a-Al25O62.5Si12.5 | HSE06 (remark: a learned potential made the glass) | theoretical energy gap including localized tail states 5.74 eV
a-Si0.35Al0.23Sc0.23Y0.19O1.51N0.11 | HSE06 (remark: a learned potential made the glass) | theoretical bandgap energy with band tails included 5.000 eV
a-Al0.47Si0.4Sr0.13O1.23N0.27 | HSE06 (remark: a learned potential made the glass) | theoretical bandgap energy with band tails included 4.225 eV
amorphous Mg57Si29Al14 oxide | HSE06 (remark: a learned potential made the glass) | theoretical bandgap energy with band tails included 5.127 eV